Crystal & Space group & Functional & d_max from Fe to its first coordination shell [Å] \\
\hline
orthorhombic CoFe & Cmme & DFT-PBEsol & 2.436 \\